Calculated properties

crystal, space group, theory, result
KCuAsO4, "I-4, no. 82", r²SCAN, energy above hull 74 meV/atom; cohesive energy 4.06 eV/atom; density 3.60 g/cm³
Li3In(AsO4)2, "C2/m, no. 12", r²SCAN, energy above hull 25 meV/atom; cohesive energy 4.40 eV/atom; density 4.44 g/cm³
C14H21NO4, "P-1, no. 2", r2SCAN+rVV10, energy above hull 236 meV/atom; cohesive energy 4.53 eV/atom; density 1.33 g/cm³
CsK2Au3As2, R-3m, r2SCAN+rVV10, energy above hull 0.0 meV/atom; cohesive energy 3.10 eV/atom; density 7.04 g/cm³; formation energy with spin-orbit coupling -0.570 eV/atom